As2Ba2CoO8 (space group P-1, #2) by r²SCAN+U shifted to the HSE06 gap -> n_∞ 1.73, electronic dielectric constant 3.00, 589 nm refractive index 1.75, birefringence Δn at long wavelengths 0.045, birefringence at 589 nm 0.048, Abbe value 48
CaCl4NaRb (space group Imma, #74) by r²SCAN+rVV10 shifted to the HSE06 gap -> n_∞ 1.56, electronic dielectric constant 2.44, 589 nm refractive index 1.58, birefringence Δn at long wavelengths 0.018, birefringence at 589 nm 0.020, Abbe value 47
HO4PRb2 (space group P21, #4) by r²SCAN shifted to the HSE06 gap -> n_∞ 1.53, electronic dielectric constant 2.33, 589 nm refractive index 1.54, birefringence Δn at long wavelengths 0.023, birefringence at 589 nm 0.023, Abbe value 78
BrIO2Sc2 (space group C2/m, #12) by r²SCAN+rVV10 shifted to the HSE06 gap -> n_∞ 2.08, electronic dielectric constant 4.33, 589 nm refractive index 2.14, birefringence Δn at long wavelengths 0.089, birefringence at 589 nm 0.100, Abbe value 24
Ba2Sr2P2O (space group I4/mmm) by r²SCAN+rVV10 shifted to the HSE06 gap -> n_∞ 2.61, electronic dielectric constant 6.79, 589 nm refractive index 2.84, birefringence Δn at long wavelengths 0.142, birefringence at 589 nm 0.001, absorption threshold for vertical transitions at α = 1 μm⁻¹ 1.26 eV
La2CuP2O (space group C2/m) by r²SCAN shifted to the HSE06 gap -> n_∞ 3.60, electronic dielectric constant 13.0, 589 nm refractive index 3.29, birefringence Δn at long wavelengths 0.753, birefringence at 589 nm 0.622, absorption threshold for vertical transitions at α = 1 μm⁻¹ 0.49 eV
Ga2NbPt2Ta (space group Pm, #6) by r²SCAN shifted to the HSE06 gap -> n_∞ 4.32, electronic dielectric constant 18.7, 589 nm refractive index 5.48, birefringence Δn at long wavelengths 0.002, birefringence at 589 nm 0.042, absorption threshold for vertical transitions at α = 1 μm⁻¹ 1.32 eV
C15H7FO2 (space group P-1, #2) by r²SCAN+rVV10 shifted to the HSE06 gap -> n_∞ 1.98, electronic dielectric constant 3.93, 589 nm refractive index 2.13, birefringence Δn at long wavelengths 0.723, birefringence at 589 nm 0.906, Abbe value 7.0
CrLaO6Ru (space group P-1, #2) by r²SCAN+U shifted to the HSE06 gap -> n_∞ 2.43, electronic dielectric constant 5.90, 589 nm refractive index 2.83, birefringence Δn at long wavelengths 0.341, birefringence at 589 nm 0.760, absorption threshold for vertical transitions at α = 1 μm⁻¹ 2.21 eV
Ca10F2O24P5V (space group Pm, #6) by r²SCAN shifted to the HSE06 gap -> n_∞ 1.69, electronic dielectric constant 2.85, 589 nm refractive index 1.70, birefringence Δn at long wavelengths 0.005, birefringence at 589 nm 0.005, Abbe value 58
LiSbS2 (space group C2/c) by r²SCAN shifted to the HSE06 gap -> n_∞ 3.09, electronic dielectric constant 9.57, 589 nm refractive index 3.60, birefringence Δn at long wavelengths 0.359, birefringence at 589 nm 0.206, absorption threshold for vertical transitions at α = 1 μm⁻¹ 1.28 eV
Ag2S4SbY (space group P2/m, #10) by r²SCAN shifted to the HSE06 gap -> n_∞ 3.33, electronic dielectric constant 11.1, 589 nm refractive index 4.42, birefringence Δn at long wavelengths 0.305, birefringence at 589 nm 0.602, absorption threshold for vertical transitions at α = 1 μm⁻¹ 1.75 eV